Task: estimate the r2SCAN+rVV10 with HSE06 band edges result for cubic GeTe(100) covered by cubic LaP(100), coincidence cell 2.
Answer: VBO (film relative to the substrate) -0.455 eV and CBO (film relative to the substrate) -0.663 eV